Calculated properties

| Crystal | Symmetry | Functional | Remark | Result |
|---|---|---|---|---|
| Co5Ru2Si | Pbam | DFT (r2SCAN) | - | total magnetic moment 11.0 μB/formula unit |
| hexagonal Ti5Cr | P-62m | TM | another spin order may be lower | total spin moment 2.24 μB/formula unit |
| LiSrSbF6 | Pmn21 | r2SCAN+rVV10 | - | magnetic moment 0.00 μB/formula unit |
| orthorhombic Cr2SnO6 | Aea2 | PBE+U | another spin order may be lower | total moment μ_tot 4.00 μB per formula unit |
| orthorhombic FeCoNi | Amm2 | DFT (r2SCAN) | another spin order may be lower | magnetic moment per formula unit 5.24 μB |
| cubic Hf2VCo | Fm-3m | DFT (r2SCAN) | - | net moment per formula unit 4.0 μB |
| trigonal Na2LiSi2B6 | P-3m1 | DFT (r2SCAN) | - | total spin moment 0.00 μB/formula unit |
| trigonal BiZnSeBr3 | P3m1 | r2SCAN+rVV10 | - | net magnetic moment 0.00 μB per formula unit |
| trigonal NaSc6N2 | P-3m1 | DFT (r2SCAN) | the magnetic order is undecided | net moment 2.2 μB/formula unit |
| orthorhombic YMnNiGe2 | F222 | hybrid DFT (HSE06) | another spin order may be lower | total magnetic moment per formula unit 4.42 μB |
| orthorhombic Ni5Pb | Cmmm | DFT (r2SCAN) | another spin order may be lower | magnetic moment per formula unit 2.15 μB |
| orthorhombic CaPdIn2 | Cmcm | DFT (r2SCAN) | - | total spin moment per formula unit 0.00 μB |
| rhombohedral NaPO2NH | R-3 | DFT (r2SCAN) | - | magnetic moment 0.00 μB/formula unit |
| Ca2RuAlO6 | Fm-3m | r2SCAN+D3(BJ) | not the ground state | total moment μ_tot 3.0 μB per formula unit |
| trigonal MgCd2CoO4 | P3m1 | DFT-PBE | not the ground state | total magnetic moment 3.06 μB per formula unit |
| HfMn10Si2 | Cmcm | DFT (r2SCAN) | - | total moment μ_tot 4.19 μB per formula unit |